Calculated properties

r2SCAN run on La2Ni2Ga3Sn (Cmmm) finished: electronic density of states N(EF) with SO coupling = 0.58 per eV per atom
r2SCAN run on Hf2NiZn3 (Pmm2) finished: electronic density of states N(EF) with SO coupling = 0.74 per eV per atom, atomisation energy per atom including spin-orbit effects = 3.81 eV atom⁻¹
r2SCAN+rVV10 run on SrIn3Bi3 (#11) finished: electronic density of states N(EF) with SO coupling = 0.47 per eV per atom
r2SCAN run on PdUSe3 (Pnma) finished: electronic density of states N(EF) with SO coupling = 0.09 per eV per atom
r2SCAN run on Rb2YOs3O12 (R-3m) finished: electronic density of states N(EF) with SO coupling = 0.36 per eV per atom, atomisation energy per atom including spin-orbit effects = 5.15 eV atom⁻¹
r2SCAN run on YPt7Sb2P2 (#139) finished: electronic density of states N(EF) with SO coupling = 0.30 per eV per atom
r2SCAN run on Y2TaIr4Ga3 (#115) finished: electronic density of states N(EF) with SO coupling = 0.55 per eV per atom
r2SCAN run on TbRhSb (#62) finished: electronic density of states N(EF) with SO coupling = 0.48 per eV per atom